At the DFT-r2SCAN level, Ti5RuIr4 [P4/mmm] shows an electrons per atom (filled shells, Ti 3d) of 2.8, a band centre from the Fermi level (filled shells, Ti 3d) of -3.19 eV, an electrons per atom (filled shells, Ru 4d) of 7.4, a band centre from the Fermi level (filled shells, Ru 4d) of -3.29 eV, an electrons per atom (filled shells, Ir 5d) of 8.0 and a band centre from the Fermi level (filled shells, Ir 5d) of -3.95 eV.

At the r2SCAN+U level, Fe3Te3O9(TeO3) [P21/c] shows an electrons per atom (filled shells, Fe 3d) of 5.8, a band centre from the valence band top (filled shells, Fe 3d) of -5.63 eV, an electrons per atom (filled shells, Te 5s) of 1.4, a band centre from the valence band top (filled shells, Te 5s) of -9.29 eV, an electrons per atom (filled shells, Te 5p) of 1.9 and a band centre from the valence band top (filled shells, Te 5p) of -5.54 eV.